Computed values

HSE06 gives GaGePN4 (space group R3) a total magnetic moment per formula unit of 0.00 μB.
r²SCAN predicts that Ni3Zn2Si4 (space group P-3m1, no. 164) has a total magnetic moment per formula unit of 0.00 μB.
r²SCAN gives Mg6Fe23 (space group Fm-3m, no. 225) a total magnetic moment per formula unit of 58.10 μB.
PBEsol predicts that RhCo4 (space group R-3m, no. 166) (remark: another spin order may be lower) has a total magnetic moment per formula unit of 7.14 μB.
r²SCAN gives Mn2Ag2AsS6 (space group C2/c, no. 15) (remark: doubtful: the cells may differ in a second way, such as a distortion that only some of them made, so their differences needn't come from the stated change; another spin order may be lower) a total magnetic moment per formula unit of 7.00 μB.
HSE06 gives Cu2SiSe3 (space group P1, no. 1) a total magnetic moment per formula unit of 0.00 μB.
r²SCAN predicts that MnCo2Ru (space group P4/mmm, no. 123) has a total magnetic moment per formula unit of 0.8 μB.
PBEsol gives TiV3 (space group Cmmm, no. 65) a total magnetic moment per formula unit of 0.00 μB.
r2SCAN+rVV10 gives Sr4Bi2O (space group I4/mmm) a total magnetic moment per formula unit of 0.00 μB.
r²SCAN gives Na4AlZrSi2O8(PO4) (space group Cc) a total magnetic moment per formula unit of 0.00 μB.
r2SCAN+U gives TlAg2CeBr6 (space group R3, no. 146) a total magnetic moment per formula unit of 1.0 μB.
r2SCAN+rVV10 gives Co(C2H8N2)(C2O4) (space group P-1, no. 2) a total magnetic moment per formula unit of 0.00 μB.